According to r2SCAN meta-GGA, SrAg3Au2 in P6/mmm has a principal component of the electric field gradient at the strontium site of 6.57 ×10²¹ V/m², an EFG asymmetry (Sr) of 0.00, a magnitude of C_Q(Sr) of 48.5 MHz, a highest nuclear quadrupole resonance frequency of strontium of 8.08 MHz, a principal component of the electric field gradient at the silver site of 11.1 ×10²¹ V/m² and an EFG asymmetry (Ag) of 0.45.
At the r²SCAN+rVV10 level, C4H2ClN3O2 in Pna21 shows a principal component of the electric field gradient at the chlorine site of 34.7 ×10²¹ V/m², an EFG asymmetry (Cl) of 0.25, a magnitude of C_Q(Cl) of 68.5 MHz and a highest nuclear quadrupole resonance frequency of chlorine of 34.6 MHz.
According to r2SCAN meta-GGA, Ca12Ag6Sn in Im-3 has a principal component of the electric field gradient at the calcium site of 1.10 ×10²¹ V/m², an EFG asymmetry (Ca) of 0.12, a magnitude of C_Q(Ca) of 1.09 MHz, a highest nuclear quadrupole resonance frequency of calcium of 0.233 MHz, a principal component of the electric field gradient at the silver site of 8.50 ×10²¹ V/m² and an EFG asymmetry (Ag) of 0.62.
According to r²SCAN+rVV10, C6H10Cl2N2 in C2/c has a principal component of the electric field gradient at the nitrogen site of 3.01 ×10²¹ V/m², an EFG asymmetry (N) of 0.18, a magnitude of C_Q(N) of 1.49 MHz, a highest nuclear quadrupole resonance frequency of nitrogen of 1.18 MHz, a principal component of the electric field gradient at the chlorine site of -3.23 ×10²¹ V/m² and an EFG asymmetry (Cl) of 0.43.
At the r2SCAN meta-GGA level, YMgPt2P2 in P63/mmc shows a principal component of the electric field gradient at the yttrium site of 1.53 ×10²¹ V/m², an EFG asymmetry (Y) of 0.00, a principal component of the electric field gradient at the magnesium site of 0.51 ×10²¹ V/m², an EFG asymmetry (Mg) of 0.00, a magnitude of C_Q(Mg) of 2.45 MHz and a highest nuclear quadrupole resonance frequency of magnesium of 0.734 MHz.
According to r²SCAN+rVV10, Ba4As2S in I-42d has a principal component of the electric field gradient at the barium site of -6.96 ×10²¹ V/m², an EFG asymmetry (Ba) of 0.35, a magnitude of C_Q(Ba) of 39.7 MHz, a highest nuclear quadrupole resonance frequency of barium of 20.3 MHz, a principal component of the electric field gradient at the arsenic site of 3.98 ×10²¹ V/m² and an EFG asymmetry (As) of 0.75.
According to r²SCAN+rVV10, Rb2LiAlP2 in Ibam has a principal component of the electric field gradient at the phosphorus site of -2.27 ×10²¹ V/m² and an EFG asymmetry (P) of 0.16.
According to r2SCAN meta-GGA, NaScNb(PO4)3 in R3c has a principal component of the electric field gradient at the sodium site of -0.74 ×10²¹ V/m², an EFG asymmetry (Na) of 0.00, a magnitude of C_Q(Na) of 1.86 MHz, a highest nuclear quadrupole resonance frequency of sodium of 0.929 MHz, a principal component of the electric field gradient at the scandium site of 0.58 ×10²¹ V/m² and an EFG asymmetry (Sc) of 0.00.
According to r2SCAN meta-GGA, Zr2IrGe2 in P4/mbm has a principal component of the electric field gradient at the zirconium site of -4.27 ×10²¹ V/m², an EFG asymmetry (Zr) of 0.83, a magnitude of C_Q(Zr) of 18.2 MHz, a highest nuclear quadrupole resonance frequency of zirconium of 4.94 MHz and a principal component of the electric field gradient at the germanium site of 7.12 ×10²¹ V/m².
According to r2SCAN meta-GGA, Ag2Zr3OF12 in R-3m has a principal component of the electric field gradient at the zirconium site of -6.88 ×10²¹ V/m², an EFG asymmetry (Zr) of 0.57, a magnitude of C_Q(Zr) of 29.3 MHz, a highest nuclear quadrupole resonance frequency of zirconium of 8.32 MHz, a principal component of the electric field gradient at the oxygen site of 0.169 ×10²¹ V/m² and an EFG asymmetry (O) of 0.00.
At the r2SCAN meta-GGA level, PrRu2Al10 in Cmcm shows a principal component of the electric field gradient at the ruthenium site of 2.32 ×10²¹ V/m², an EFG asymmetry (Ru) of 0.24, a magnitude of C_Q(Ru) of 25.8 MHz and a highest nuclear quadrupole resonance frequency of ruthenium of 7.65 MHz.
At the r²SCAN+rVV10 level, Ca6As2PN in P21/c shows a principal component of the electric field gradient at the arsenic site of -3.44 ×10²¹ V/m², an EFG asymmetry (As) of 0.27, a magnitude of C_Q(As) of 25.9 MHz, a highest nuclear quadrupole resonance frequency of arsenic of 13.1 MHz, a principal component of the electric field gradient at the phosphorus site of 1.98 ×10²¹ V/m² and an EFG asymmetry (P) of 0.86.
At the r2SCAN meta-GGA level, Ni5Zn2 in Cccm shows a principal component of the electric field gradient at the zinc site of 4.20 ×10²¹ V/m², an EFG asymmetry (Zn) of 0.77, a magnitude of C_Q(Zn) of 12.4 MHz and a highest nuclear quadrupole resonance frequency of zinc of 3.41 MHz.
At the r²SCAN+rVV10 level, Cs4TeClF in P21/m shows a principal component of the electric field gradient at the fluorine site of -0.85 ×10²¹ V/m² and an EFG asymmetry (F) of 0.58.
At the r2SCAN meta-GGA level, La2NiPdC in P4/mmm shows a principal component of the electric field gradient at the lanthanum site of -30.1 ×10²¹ V/m², an EFG asymmetry (La) of 0.22, a magnitude of C_Q(La) of 150 MHz, a highest nuclear quadrupole resonance frequency of lanthanum of 32.0 MHz, a principal component of the electric field gradient at the nickel site of -6.39 ×10²¹ V/m² and an EFG asymmetry (Ni) of 0.00.
At the r²SCAN+rVV10 level, Tl2HgReCl8 in P-1 shows a principal component of the electric field gradient at the thallium site of -3.54 ×10²¹ V/m², an EFG asymmetry (Tl) of 0.81, a principal component of the electric field gradient at the rhenium site of 2.31 ×10²¹ V/m², a magnitude of C_Q(Re) of 108 MHz and a highest nuclear quadrupole resonance frequency of rhenium of 29.4 MHz.
At the r²SCAN+rVV10 level, BaTi3Bi4 in Fmmm shows a principal component of the electric field gradient at the barium site of -3.48 ×10²¹ V/m², an EFG asymmetry (Ba) of 0.56, a magnitude of C_Q(Ba) of 19.8 MHz and a highest nuclear quadrupole resonance frequency of barium of 10.4 MHz.
At the r2SCAN meta-GGA level, ordered Sc2PSe0.5S0.5 in I-4m2 shows a principal component of the electric field gradient at the selenium site of 3.05 ×10²¹ V/m², an EFG asymmetry (Se) of 0.00, a principal component of the electric field gradient at the sulfur site of 0.86 ×10²¹ V/m², an EFG asymmetry (S) of 0.00, a magnitude of C_Q(S) of 1.45 MHz and a highest nuclear quadrupole resonance frequency of sulfur of 0.725 MHz.
According to r2SCAN meta-GGA, Ba2MgAg in Cmcm has a principal component of the electric field gradient at the barium site of 4.04 ×10²¹ V/m², an EFG asymmetry (Ba) of 0.96, a magnitude of C_Q(Ba) of 23.0 MHz, a highest nuclear quadrupole resonance frequency of barium of 13.2 MHz, a principal component of the electric field gradient at the magnesium site of 0.54 ×10²¹ V/m² and an EFG asymmetry (Mg) of 0.59.
At the r²SCAN+rVV10 level, SrRhSn in P4/nmm shows a principal component of the electric field gradient at the strontium site of -0.72 ×10²¹ V/m², an EFG asymmetry (Sr) of 0.00, a magnitude of C_Q(Sr) of 5.33 MHz, a highest nuclear quadrupole resonance frequency of strontium of 0.888 MHz, a principal component of the electric field gradient at the rhodium site of -2.07 ×10²¹ V/m² and an EFG asymmetry (Rh) of 0.00.
According to r2SCAN meta-GGA, TaCu4Au5 in P4/mmm has a principal component of the electric field gradient at the tantalum site of 14.3 ×10²¹ V/m², an EFG asymmetry (Ta) of 0.00, a magnitude of C_Q(Ta) of 1097 MHz and a highest nuclear quadrupole resonance frequency of tantalum of 235 MHz.
At the r²SCAN+U level, NaBa3NpO6 in R-3c shows a principal component of the electric field gradient at the sodium site of -1.00 ×10²¹ V/m², an EFG asymmetry (Na) of 0.00, a magnitude of C_Q(Na) of 2.53 MHz, a highest nuclear quadrupole resonance frequency of sodium of 1.26 MHz, a principal component of the electric field gradient at the barium site of -7.92 ×10²¹ V/m² and an EFG asymmetry (Ba) of 0.35.
According to r2SCAN meta-GGA, Mg2Rh2Si in P4/mbm has a principal component of the electric field gradient at the magnesium site of 1.86 ×10²¹ V/m², an EFG asymmetry (Mg) of 0.66, a magnitude of C_Q(Mg) of 8.96 MHz, a highest nuclear quadrupole resonance frequency of magnesium of 2.51 MHz, a principal component of the electric field gradient at the rhodium site of 3.82 ×10²¹ V/m² and an EFG asymmetry (Rh) of 0.36.
According to r2SCAN meta-GGA, Sr2MgIr2 in Immm has a principal component of the electric field gradient at the strontium site of -7.79 ×10²¹ V/m², an EFG asymmetry (Sr) of 0.92, a magnitude of C_Q(Sr) of 57.5 MHz, a highest nuclear quadrupole resonance frequency of strontium of 8.88 MHz, a principal component of the electric field gradient at the magnesium site of -3.01 ×10²¹ V/m² and an EFG asymmetry (Mg) of 0.95.
At the r2SCAN meta-GGA level, La5Pd in Cmmm shows a principal component of the electric field gradient at the palladium site of -14.2 ×10²¹ V/m², an EFG asymmetry (Pd) of 0.06, a magnitude of C_Q(Pd) of 227 MHz and a highest nuclear quadrupole resonance frequency of palladium of 68.0 MHz.
At the r2SCAN meta-GGA level, Ag2MgO4 in I41/a shows a principal component of the electric field gradient at the oxygen site of -13.0 ×10²¹ V/m², an EFG asymmetry (O) of 0.44, a magnitude of C_Q(O) of 8.06 MHz and a highest nuclear quadrupole resonance frequency of oxygen of 2.33 MHz.
At the r2SCAN meta-GGA level, Y4Ir in I4/m shows a principal component of the electric field gradient at the yttrium site of 4.32 ×10²¹ V/m² and an EFG asymmetry (Y) of 0.45.
At the r2SCAN meta-GGA level, eulytite (bismuth orthosilicate) shows a principal component of the electric field gradient at the bismuth site of -41.3 ×10²¹ V/m², an EFG asymmetry (Bi) of 0.00, a magnitude of C_Q(Bi) of 421 MHz, a highest nuclear quadrupole resonance frequency of bismuth of 70.2 MHz, a principal component of the electric field gradient at the silicon site of 0.36 ×10²¹ V/m² and an EFG asymmetry (Si) of 0.00.
According to r2SCAN meta-GGA, Sc4FeSb in C2/c has a principal component of the electric field gradient at the iron site of -2.74 ×10²¹ V/m², an EFG asymmetry (Fe) of 0.32, a principal component of the electric field gradient at the antimony site of 11.0 ×10²¹ V/m², an EFG asymmetry (Sb) of 0.30, a magnitude of C_Q(Sb) of 144 MHz and a highest nuclear quadrupole resonance frequency of antimony of 42.5 MHz.
At the r2SCAN meta-GGA level, Ca3AuAl3Si2 in P-62m shows a principal component of the electric field gradient at the calcium site of -0.66 ×10²¹ V/m², an EFG asymmetry (Ca) of 0.14, a magnitude of C_Q(Ca) of 0.651 MHz, a highest nuclear quadrupole resonance frequency of calcium of 0.139 MHz, a principal component of the electric field gradient at the aluminum site of -1.20 ×10²¹ V/m² and an EFG asymmetry (Al) of 0.45.
According to r²SCAN+rVV10, K3Ac3PuSe8 in R-3m has a principal component of the electric field gradient at the potassium site of -0.85 ×10²¹ V/m², an EFG asymmetry (K) of 0.51, a magnitude of C_Q(K) of 1.23 MHz, a highest nuclear quadrupole resonance frequency of potassium of 0.643 MHz, a principal component of the electric field gradient at the actinium site of 15.5 ×10²¹ V/m² and an EFG asymmetry (Ac) of 0.35.
According to r2SCAN meta-GGA, NH4B3O5 in C2/c has a principal component of the electric field gradient at the nitrogen site of 0.97 ×10²¹ V/m², an EFG asymmetry (N) of 0.63, a magnitude of C_Q(N) of 0.478 MHz and a highest nuclear quadrupole resonance frequency of nitrogen of 0.434 MHz.